DFT results

## Ga2Cu2La (#129)
r²SCAN results
unit-cell volume (10 atoms): 183.1 Å³

## B2AsP (#115)
PET-OMAD-S (machine-learned potential) results
unit-cell volume: 50.23 Å³
number of formula units Z: 1

## SrFeSnP3O12 (#148)
r2SCAN+U results
unit-cell volume (hexagonal axes, Z = 6): 1419 Å³

## Sc2BiSe (R-3m)
r2SCAN+rVV10 results
unit-cell volume (hexagonal axes, 12 atoms): 279.0 Å³

## AgLaMgSi2 (#22)
HSE06 results
unit-cell volume (20 atoms): 407.3 Å³

## Sc2S (#129)
GGA-PBEsol results
unit-cell volume (6 atoms): 120.1 Å³

## In3AuSr4 (#25)
GGA-PBEsol results
remark: doubtful: it relaxed to a cell whose proportions differ from the given one's by over 8%
unit-cell volume: 260.7 Å³
number of atoms in the cell: 8

## Cu3CoMg4 (#123)
r²SCAN results
unit-cell volume (8 atoms): 120.1 Å³
volume per atom: 15.01 Å³

## Bi3O4At (P4/mmm)
r²SCAN results
unit-cell volume (8 atoms): 158.1 Å³
volume per atom: 19.76 Å³

## CsCo2S2 (I4/mmm)
GGA-PBE results
unit-cell volume (10 atoms): 199.9 Å³
volume per atom: 19.99 Å³

## Al2CaO4 (#20)
r²SCAN results
unit-cell volume (Z = 4): 362.6 Å³

## La2SrS2F4 (#139)
r2SCAN+SOC results
unit-cell volume (Z = 2): 325.7 Å³
volume per atom: 18.10 Å³